crystal; symmetry; case; method; remark; result
HfSnO4 (hafnium tin oxide); I-4m2, no. 119; -0.8% biaxial strain in the (110) plane; DFT-PBEsol; -; "energy relative to the unstrained structure 1.106 meV atom⁻¹; avg. in-plane stress (+ = tension) -1.432 GPa"
SrAl2Te4 (strontium aluminum telluride); I422, no. 97; -2.25% biaxial strain in the (001) plane; MACE-MPA-0 (machine-learned potential); -; "energy relative to the unstrained structure 4.882 meV atom⁻¹; avg. in-plane stress (+ = tension) -1.061 GPa"
δ-Al3Ni2; -; +3% shear strain between [1-100] and [11-20]; EAM (force field); -; "energy relative to the unstrained structure 1.731 meV atom⁻¹; shearing stress (τ) 1.368 GPa"
epsilon-CoSi; -; -1.5% uniaxial strain along [111]; GFN1-xTB (tight binding); -; "energy relative to the unstrained structure 1.515 meV atom⁻¹; applied uniaxial stress (σ > 0 for tension) -2.816 GPa"
Y-Al compound YAl2; P6/mmm, no. 191; +1% biaxial strain in the (0001) plane; MACE-MPA-0 (machine-learned potential); -; "energy relative to the unstrained structure 2.105 meV atom⁻¹; avg. in-plane stress (+ = tension) 1.600 GPa"
MoWCo4Ni2; Cmmm; -1.2% biaxial strain in the (010) plane; MACE-MPA-0 (machine-learned potential); -; "energy relative to the unstrained structure 5.228 meV atom⁻¹; avg. in-plane stress (+ = tension) -6.198 GPa"
CuSnSb2; I-42d; +1.5% biaxial strain in the (001) plane, other dimensions held; SevenNet-l3i5 (machine-learned potential); -; "energy relative to the unstrained structure 4.036 meV atom⁻¹; avg. in-plane stress (+ = tension) 1.374 GPa"
SnAu2H8 (tin gold hydride); P-1, no. 2; -0.8% uniaxial strain along [100]; r2SCAN+D3(BJ); -; "energy relative to the unstrained structure 0.121 meV atom⁻¹; applied uniaxial stress (σ > 0 for tension) -0.242 GPa"
Cu2SnCl6; R3; +3% biaxial strain in the (0001) plane, other dimensions held; rVV10; -; "energy relative to the unstrained structure 7.505 meV atom⁻¹; avg. in-plane stress (+ = tension) 1.558 GPa"
BaCdOSe; P63mc; +0.75% biaxial strain in the (0001) plane; DFT-PBEsol; -; "energy relative to the unstrained structure 0.773 meV atom⁻¹; avg. in-plane stress (+ = tension) 0.710 GPa"
As2 Bi1 Cd2 Sb1 Sn2; C2, no. 5; +2.4% uniaxial strain along [100]; DFT (LDA); -; "energy relative to the unstrained structure 2.595 meV atom⁻¹; applied uniaxial stress (σ > 0 for tension) 1.150 GPa"
S3 Te1 Zn4; R3m, no. 160; -4.5% uniaxial strain along [0001], other dimensions held; DFT (LDA); -; "energy relative to the unstrained structure 19.18 meV atom⁻¹; applied uniaxial stress (σ > 0 for tension) -6.613 GPa"
Ga4 In1 P3 Sb2; Imm2, no. 44; +0.8% uniaxial strain along [001]; N12; -; "energy relative to the unstrained structure 0.320 meV atom⁻¹; applied uniaxial stress (σ > 0 for tension) 0.611 GPa"
Be2Al2Si2P5N; P1; -1.2% uniaxial strain along [100]; DFT-r2SCAN; -; "energy relative to the unstrained structure 1.314 meV atom⁻¹; applied uniaxial stress (σ > 0 for tension) -2.204 GPa"
In3AlN4 (indium aluminum nitride); P-43m, no. 215; +1% biaxial strain in the (001) plane; GFN1-xTB (tight binding); -; "energy relative to the unstrained structure 1.039 meV atom⁻¹; avg. in-plane stress (+ = tension) 1.034 GPa"
NiRhF6 (nickel rhodium fluoride); R-3, no. 148; -2.4% biaxial strain in the (0001) plane; PET-OMat-S (machine-learned potential); -; "energy relative to the unstrained structure 2.310 meV atom⁻¹; avg. in-plane stress (+ = tension) -1.291 GPa"
SrPb5Te6 (strontium lead telluride); C2/m, no. 12; +3% biaxial strain in the (010) plane; DFT-r2SCAN; -; "energy relative to the unstrained structure 14.43 meV atom⁻¹; avg. in-plane stress (+ = tension) 2.075 GPa"
Ag1 B2 Cu1 S2 Se2; C2, no. 5; -0.8% biaxial strain in the (010) plane; DFT-PBEsol; -; "energy relative to the unstrained structure 0.790 meV atom⁻¹; avg. in-plane stress (+ = tension) -0.995 GPa"
I1 Mg1 Sb1 Se2; C2/m, no. 12; -1.6% uniaxial strain along [100]; DFT-r2SCAN; -; "energy relative to the unstrained structure 0.911 meV atom⁻¹; applied uniaxial stress (σ > 0 for tension) -0.648 GPa"
Cd1 Se2 Te6 Zn7; Pmm2, no. 25; +1.6% biaxial strain in the (010) plane, other dimensions held; Stillinger-Weber (force field); -; "energy relative to the unstrained structure 5.695 meV atom⁻¹; avg. in-plane stress (+ = tension) 2.007 GPa"
Hg6 Mg2 S5 Se3; P3m1, no. 156; +2.4% biaxial strain in the (11-20) plane, other dimensions held; MACE-MPA-0+D3(BJ) (machine-learned potential); -; "energy relative to the unstrained structure 10.17 meV atom⁻¹; avg. in-plane stress (+ = tension) 2.453 GPa"
CsAcF4 (cesium actinium fluoride); P4/mmm, no. 123; +2% uniaxial strain along [001]; rSCAN; -; "energy relative to the unstrained structure 1.370 meV atom⁻¹; applied uniaxial stress (σ > 0 for tension) 1.327 GPa"
hexagonal CrSi2; -; -2% uniaxial strain along [11-20]; SCAN+rVV10; -; "energy relative to the unstrained structure 6.145 meV atom⁻¹; applied uniaxial stress (σ > 0 for tension) -8.612 GPa"
Hf-Zr compound HfZr4; Immm, no. 71; +2% biaxial strain in the (010) plane; PET-MAD-S 1.6 (machine-learned potential); -; "energy relative to the unstrained structure 10.81 meV atom⁻¹; avg. in-plane stress (+ = tension) 3.622 GPa"
S2 Se2 Sn7 Te3; R-3m, no. 166; -1.2% biaxial strain in the (0001) plane; PET-OMat-S (machine-learned potential); -; "energy relative to the unstrained structure 1.174 meV atom⁻¹; avg. in-plane stress (+ = tension) -0.554 GPa"
Cd5 S1 Se3 Te1; R3m, no. 160; +2.4% uniaxial strain along [11-20]; DFT-r2SCAN; -; "energy relative to the unstrained structure 2.239 meV atom⁻¹; applied uniaxial stress (σ > 0 for tension) 1.015 GPa"
D019 WCo3; P63/mmc, no. 194; +2.4% biaxial strain in the (0001) plane; DFT-r2SCAN; doubtful; "energy relative to the unstrained structure 23.80 meV atom⁻¹; avg. in-plane stress (+ = tension) 13.16 GPa"
K2LiScBr6 (potassium lithium scandium bromide); I4/m, no. 87; +1.5% biaxial strain in the (001) plane; WC; -; "energy relative to the unstrained structure 1.097 meV atom⁻¹; avg. in-plane stress (+ = tension) 0.430 GPa"
Cd2Fe3Si (cadmium iron silicide); R-3m, no. 166; +1.6% biaxial strain in the (0001) plane; DFT-HSE06; doubtful; energy relative to the unstrained structure 5.435 meV atom⁻¹
Re1 S1 Te1; F-43m, no. 216; +1% biaxial strain in the (111) plane; DFT-PBEsol; -; "energy relative to the unstrained structure 2.003 meV atom⁻¹; avg. in-plane stress (+ = tension) 1.482 GPa"
Pb4 Se3 Sn1 Te2; I4mm, no. 107; +2% biaxial strain in the (001) plane, other dimensions held; GFN1-xTB (tight binding); -; "energy relative to the unstrained structure 18.76 meV atom⁻¹; avg. in-plane stress (+ = tension) 5.302 GPa"
Cu3Au-type MnNi3; -; -1% uniaxial strain along [001]; MEAM (force field); -; "energy relative to the unstrained structure 0.460 meV atom⁻¹; applied uniaxial stress (σ > 0 for tension) -1.299 GPa"